tetragonal Ba4Hf3O10 (I4/mmm) (sheared by +2.25% between the [100] and [001] axes) was studied in r²SCAN, where its E_strain equals 1.564 meV atom⁻¹ and its τ equals 1.438 GPa.

Within r2SCAN+D3(BJ), orthorhombic NH4At (Imm2) ((001) biaxial strain, ε = +2%) is found to have an E_strain of 0.840 meV atom⁻¹ and a mean biaxial stress (tension positive) of 0.396 GPa.

Within r²SCAN, trigonal Ga2AlN3 (P3m1) (under uniaxial strain of +1% in the [0001] direction) is found to have an E_strain of 1.277 meV atom⁻¹ and a σ (uniaxial, tension positive) of 3.970 GPa.

triclinic InBiTa2O8 (P-1) ((001) biaxial strain, ε = -1.6%) was studied in MACE-MPA-0 (machine-learned potential), where its E_strain equals 4.398 meV atom⁻¹ and its mean biaxial stress (tension positive) equals -3.401 GPa.

Within LDA, hexagonal Li3N (P6/mmm) ((0001) biaxial strain, ε = +2%) is found to have an E_strain of 4.521 meV atom⁻¹ and a mean biaxial stress (tension positive) of 3.212 GPa.

monoclinic ordered Zr0.25Ti0.75Si (Cm) (under uniaxial strain of -2% in the [100] direction) was studied in MACE-MPA-0 (machine-learned potential), where its E_strain equals 2.717 meV atom⁻¹ and its σ (uniaxial, tension positive) equals -2.711 GPa.

hexagonal Ca2AuCuP2 (P-6m2) ((10-10) biaxial strain, ε = +1%) was studied in SevenNet-0 (machine-learned potential), where its E_strain equals 1.047 meV atom⁻¹ and its mean biaxial stress (tension positive) equals 0.827 GPa.

Within r2SCAN+D3(BJ), monoclinic ordered MgSe0.125S0.125Te0.75 (Pm) ([010] axis strained by +2%, remaining dimensions unchanged) is found to have an E_strain of 2.368 meV atom⁻¹ and a σ (uniaxial, tension positive) of 1.222 GPa.

orthorhombic InGa3Al2N6 (C222) ((001) biaxial strain, ε = -3%) was studied in r²SCAN, where its E_strain equals 18.09 meV atom⁻¹ and its mean biaxial stress (tension positive) equals -8.596 GPa.

monoclinic CuNbO3 (C2/m) ((001) biaxial strain, ε = -1%) was studied in r²SCAN, where its E_strain equals 0.896 meV atom⁻¹ and its mean biaxial stress (tension positive) equals -1.073 GPa.

Within r2SCAN+D3(BJ), triclinic C18H14O2Se2 (P-1) ((010) biaxial strain, ε = +1.5%) is found to have an E_strain of 0.271 meV atom⁻¹ and a mean biaxial stress (tension positive) of 0.262 GPa.

Within r²SCAN, tetragonal Hf4ZrN4 (I4/m) ((001) biaxial strain, ε = -1.5%) is found to have an E_strain of 6.946 meV atom⁻¹ and a mean biaxial stress (tension positive) of -5.506 GPa.